Computed values

r2SCAN gives Cs2PO3F (space group Pnma) (remark: without LO-TO splitting) a highest-frequency Γ mode without LO–TO splitting of 1188 cm-1. r2SCAN predicts that Li2CeCu2S4 (space group C2/m, #12) has an energy above the ground-state hull of 41 meV/atom, a cohesion energy of 4.23 eV atom⁻¹ and a crystallographic density Dx of 3.99 g cm⁻³. r2SCAN predicts that the (11-20) CaSc2TiO6 surface (space group R3, #146) (2 O termination above O, from the bulk band edges) has a valence band maximum below the vacuum level of 6.4 eV. r2SCAN predicts that a (110)-oriented film of MgTaPt2 (slab thickness of about 12 Å) has a workfunction of 4.5 eV. r2SCAN with HSE06 band edges gives a Cl-on-O substitution in PbTiO3 (space group C2/c, #15) (frac. coords [0.14, 0.22, 0.85], Wyckoff symbol 8f) a trap level Et − Ev (+/0) of 3.10 eV and a trap depth Ec − Et (+/0) of 0.75 eV. LDA predicts that Mo2STe3 (space group P-3m1, #164) (-2% isotropic strain within the (0001) plane) has a theoretical band gap Eg of 0.0 eV. HSE06 predicts that BaMn3Cr4O12 (space group Im-3, #204) has a theoretical band gap in one spin channel of 4.80 eV. r2SCAN predicts that ZrZn2Ga (space group P4/mmm, #123) has an abs. cross section per particle volume (small sphere in water, 400–700 nm) of 11 μm²/μm³ and an abs. cross section per particle volume (small sphere in water, 700–1350 nm) of 7.5 μm²/μm³. r2SCAN predicts that MgTi3S6 (space group P-3m1, #164) has a molecular-field ordering temperature of 547 K and a TCW of 547 K. r2SCAN gives KMgBO3 (space group P2_13, #198) (remark: signs depend on the cell's orientation) a piezoelectric stress constant (e14) of 0.09 C/m2. r2SCAN predicts that Ti3MoPd2 (space group Cmmm) has a cell volume per atom of 16 Å³ per atom. r2SCAN predicts that ZnGeTeO6 (space group P4_2nm, #102) has a modulus of rigidity of 105 GPa and a Young's modulus of elasticity of 269 GPa. r2SCAN predicts that Na2ZrPoO6 (space group R-3, #148) has a formation energy of -2.0 eV atom⁻¹. r2SCAN gives Cu3AsS4 (space group P-43m) a bulk modulus B0 of 80 GPa. a dielectric-dependent hybrid + spin-orbit coupling gives β-Al1.25Ga0.75O3/β-In0.25Ga1.75O3 on β-Ga2O3(010) (remark: this method failed a lab check: barrier for holes) a hole barrier from the first layer into the second layer of -0.032 eV. r2SCAN gives Y4Au3Sn (space group Pmm2, #25) a spectral width of the indefinite-permittivity range of 0.00 eV and an average interband ε₂ between 800 and 2500 nm of 32.